Computed values

compound	symmetry	functional	result
BaSc2Se4	Cmcm	r²SCAN+rVV10	hole effective mass along c 0.61 m_0; mh* along a 0.84 m_0; hole effective mass along the b axis 1.0 m_0
O6 Rb1 Sb1 Se1	P312, no. 149	r2SCAN meta-GGA	hole eff. mass (ab plane) 14 m_0; hole effective mass along c 36 m_0
Mn1 O5 Se2	C2/c, no. 15	r²SCAN+U	hole effective mass at 30° from the normal to the bc plane 2.0 m_0; valence-band hole effective mass at an angle of 30° to c 5.2 m_0; hole effective mass along the b axis 31 m_0
Ga2 Mg1 S6 Te1	C2/c, no. 15	r2SCAN meta-GGA	hole effective mass along a direction 7° from [101] 0.53 m_0; valence-band hole effective mass at an angle of 24° to c 3.7 m_0; hole effective mass along the b axis 5.8 m_0
MgInVO4	P41	r²SCAN+U	hole eff. mass (ab plane) 7.2 m_0; hole effective mass along c 9.6 m_0
CsPa2Cl8	P-1	r²SCAN+rVV10	hole effective mass at 6° from the b axis 25 m_0
Al2 Cu1 Li3 O6	C2/m, no. 12	r2SCAN meta-GGA	hole effective mass at 2° from the a axis 4.6 m_0; hole effective mass along the b axis 4.7 m_0; hole eff. mass (2° from ab-plane normal) 41 m_0
Co1 O1 Se1 Sr1	P6₃mc, no. 186	r2SCAN meta-GGA	hole eff. mass (ab plane) 4.2 m_0; hole effective mass along c 14 m_0